DFT results

r2SCAN + spin-orbit coupling run on Sr2ZnTe2F2 [P-4m2], electrons finished: S at carrier concentration 1e+18 cm⁻³ and T = 600 K = -443 μV/K, S at carrier concentration 1e+19 cm⁻³ and T = 600 K = -254 μV/K, S at carrier concentration 1e+20 cm⁻³ and T = 600 K = -131 μV/K, S at carrier concentration 1e+21 cm⁻³ and T = 600 K = -114 μV/K
r2SCAN + spin-orbit coupling run on ordered Bi2Te2.5Se0.5 [C2/m, No. 12], p-type conduction (remark: The undoped crystal's own electrons and holes change the coefficient by 10 μV/K or more up to 10²¹ per cm³ at 300 K, up to 10²¹ at 600 K and up to 10²¹ at 900 K, and the second set's often at heavier doping and lower temperature too. Those values, of which some even have their sign reversed, hang on the overlap, and on giving electrons and holes the same relaxation time. r2SCAN can close a real gap. HSE06 gives these bands no gap) finished: maximum power factor divided by relaxation time at room temperature = 2.1 ×10¹⁰ W/(m K² s), maximum power factor divided by relaxation time at 600 K = 1.3 ×10¹⁰ W/(m K² s), maximum power factor divided by relaxation time at 900 K = 0.0013 ×10¹⁰ W/(m K² s)
r2SCAN meta-GGA run on Mo7Au intermetallic [P4/mmm, No. 123] finished: ρ = 11.36 g/cm³, average nearest-neighbor distance = 2.712 Å, a-axis lattice constant = 6.284 Å, c-axis length = 3.216 Å, avg. 1NN shell distance (Mo site) = 2.864 Å
r2SCAN meta-GGA run on tristrontium silicate [I4/mcm, No. 140], (1 0 1)-oriented surface (remark: may be polar) finished: surface energy per unit area = 1.4 J m⁻²